First-principles data

## amorphous Te-Si-Sb (17 at.% Si and 14 at.% Sb, balance Te)
r2SCAN+D3 results
remark: a learned potential made the glass
E_form: 0.020 eV per atom